Computed values

r2SCAN meta-GGA run on PtSe2O6 (Pa-3) finished: electron occupation of the 5d subshell per platinum atom = 7.4, mean energy of the filled platinum 5d states measured from the valence band edge = -3.96 eV, electron occupation of the 4p subshell per selenium atom = 2.1, mean energy of the filled selenium 4p states measured from the valence band edge = -5.61 eV, electron occupation of the 2p subshell per oxygen atom = 4.7, mean energy of the filled oxygen 2p states measured from the valence band edge = -3.78 eV